First-principles data

formula & symmetry & theory & result & lab value \\
\hline
Al1 Co3 Si5 & C2/c & r²SCAN & shear modulus μ 62.8 GPa; Young's modulus E 169 GPa; lateral contraction ratio ν 0.34; density 4.94 g/cc; inverse volume compressibility 181 GPa; universal anisotropy index A^U 0.41 & - \\
Sc4Pt2In5 & Pbam & r²SCAN & shear modulus μ 35 GPa; Young's modulus E 92 GPa & - \\
Ba2 In1 Se5 Y1 & Cmc2₁ & r²SCAN & shear modulus μ 21 GPa; Young's modulus E 54 GPa & - \\
TaCoRh & P63/mmc & r²SCAN & shear modulus μ 103 GPa; Young's modulus E 271 GPa; lateral contraction ratio ν 0.32; density 13.8 g/cc; inverse volume compressibility 250 GPa; universal anisotropy index A^U 0.70 & - \\
Cu2 O5 Sr1 Y1 & P4/mmm & r²SCAN & shear modulus μ 65.4 GPa; Young's modulus E 171 GPa; lateral contraction ratio ν 0.31; density 5.95 g/cc; inverse volume compressibility 141 GPa; universal anisotropy index A^U 1.2 & - \\
Ga1 La6 Ru2 & C2/m & r²SCAN & shear modulus μ 12.7 GPa; Young's modulus E 34.2 GPa; lateral contraction ratio ν 0.35; density 7.23 g/cc; inverse volume compressibility 35.4 GPa; universal anisotropy index A^U 3.4 & - \\
β-molybdenum disilicide & - & r²SCAN & shear modulus μ 165 GPa; Young's modulus E 397 GPa & MoSi2 (I4/mmm): Young's modulus 407 GPa (ceramic, sintered); MoSi2 (tetragonal, I4/mmm): shear modulus 162.9 GPa (298 K, about 95% dense, 5.966 g/cc) \\
Ag2 Ca1 & Imma & r²SCAN & shear modulus μ 16.9 GPa; Young's modulus E 46.1 GPa; lateral contraction ratio ν 0.36; density 6.15 g/cc; inverse volume compressibility 54.1 GPa; universal anisotropy index A^U 0.58 & - \\
As1 Rh5 Ti1 & P4/mmm & r²SCAN & shear modulus μ 108 GPa; Young's modulus E 281 GPa; lateral contraction ratio ν 0.29; density 10.3 g/cc; inverse volume compressibility 227 GPa; universal anisotropy index A^U 0.37 & - \\
Ba1 Ca1 Mg1 P2 & P3m1 & r²SCAN & shear modulus μ 28 GPa; Young's modulus E 70 GPa & - \\
Au1 In2 La1 & I4/mmm & r²SCAN & shear modulus μ 22.4 GPa; Young's modulus E 59.9 GPa; lateral contraction ratio ν 0.34; density 9.18 g/cc; inverse volume compressibility 62.7 GPa; universal anisotropy index A^U 0.02 & - \\
Pd4 Sc5 Sn1 & P4/mmm & r²SCAN & shear modulus μ 34.8 GPa; Young's modulus E 94.2 GPa; lateral contraction ratio ν 0.35; density 6.78 g/cc; inverse volume compressibility 107 GPa; universal anisotropy index A^U 0.05 & - \\
ScMgAl2 & P4/mmm & r²SCAN & shear modulus μ 65.9 GPa; Young's modulus E 153 GPa; lateral contraction ratio ν 0.16; density 2.75 g/cc; inverse volume compressibility 75.3 GPa; universal anisotropy index A^U 0.15 & - \\
Bi2 Ca1 Ga2 & R3̄m & r2SCAN+rVV10 & shear modulus μ 25.0 GPa; Young's modulus E 62.9 GPa; lateral contraction ratio ν 0.26; density 6.73 g/cc; inverse volume compressibility 43.2 GPa; universal anisotropy index A^U 0.93 & - \\
C3 Mn1 Y3 & Cmcm & r²SCAN & shear modulus μ 66 GPa & - \\
Co3 Re7 & P2₁ & r²SCAN & shear modulus μ 120 GPa; Young's modulus E 321 GPa & - \\
Hg1 Si1 Te4 Tl2 & I4̄2m & r2SCAN+rVV10 & shear modulus μ 13 GPa; Young's modulus E 33 GPa & - \\
MgFeAl5 & P4/mmm & r²SCAN & shear modulus μ 59 GPa; Young's modulus E 144 GPa & - \\
Ca1 Co1 La1 Mg2 & P4/mmm & r²SCAN & shear modulus μ 23.5 GPa; Young's modulus E 57.8 GPa; lateral contraction ratio ν 0.23; density 3.49 g/cc; inverse volume compressibility 35.1 GPa; universal anisotropy index A^U 0.97 & - \\
AgZnPO4 & P21/c & r²SCAN & shear modulus μ 17.6 GPa; Young's modulus E 48.7 GPa; lateral contraction ratio ν 0.38; density 4.53 g/cc; inverse volume compressibility 67.5 GPa; universal anisotropy index A^U 0.52 & - \\
As4 Ge1 Si2 Sn1 & C2/m & r2SCAN+rVV10 & shear modulus μ 22 GPa; Young's modulus E 55 GPa & - \\
Fe2(PO4)Cl & C2/c & r2SCAN+U & shear modulus μ 28.8 GPa; Young's modulus E 78.3 GPa; lateral contraction ratio ν 0.36; density 3.67 g/cc; inverse volume compressibility 91.4 GPa; universal anisotropy index A^U 0.75 & - \\
Al12 Cu1 Zn3 & P4/mmm & r²SCAN & shear modulus μ 34.8 GPa; Young's modulus E 92.8 GPa; lateral contraction ratio ν 0.33; density 3.93 g/cc; inverse volume compressibility 93.0 GPa; universal anisotropy index A^U 0.02 & - \\
distrontium rhodate (Sr₂RhO₄) & I4/mmm & r²SCAN & shear modulus μ 69.4 GPa; Young's modulus E 179 GPa; lateral contraction ratio ν 0.29; density 5.94 g/cc; inverse volume compressibility 140 GPa; universal anisotropy index A^U 0.17 & - \\
Pd1 S1 Se1 & P2₁2₁2₁ & r2SCAN+rVV10 & shear modulus μ 24 GPa; Young's modulus E 62 GPa & - \\
YNi2Si2 & I4/mmm & r²SCAN & shear modulus μ 77 GPa; Young's modulus E 196 GPa & - \\
Li1 O4 Si1 Tm1 & Pnma & r²SCAN & shear modulus μ 55 GPa; Young's modulus E 140 GPa & - \\
Au2 Ba3 Zn2 & Immm & r²SCAN & shear modulus μ 8.8 GPa; Young's modulus E 23.9 GPa; lateral contraction ratio ν 0.37; density 7.04 g/cc; inverse volume compressibility 29.1 GPa; universal anisotropy index A^U 0.36 & - \\
Fe3 Ir1 & P4/mmm & r²SCAN & shear modulus μ 98.9 GPa; Young's modulus E 258 GPa; lateral contraction ratio ν 0.30; density 11.8 g/cc; inverse volume compressibility 218 GPa; universal anisotropy index A^U 0.40 & - \\
Al1 Re2 & I4/mmm & r2SCAN+rVV10 & shear modulus μ 157 GPa; Young's modulus E 398 GPa & - \\
Y2NiRuAl4 & Amm2 & r²SCAN & shear modulus μ 51.0 GPa; Young's modulus E 130 GPa; lateral contraction ratio ν 0.27; density 5.05 g/cc; inverse volume compressibility 91.3 GPa; universal anisotropy index A^U 0.77 & - \\
strontium phosphide (Sr₃P₂) & Ia3̄ & r2SCAN+rVV10 & shear modulus μ 14.5 GPa; Young's modulus E 38.4 GPa; lateral contraction ratio ν 0.32; density 3.02 g/cc; inverse volume compressibility 35.6 GPa; universal anisotropy index A^U 0.14 & Sr3P2 (phase not stated): density 2.68 g/cm³ \\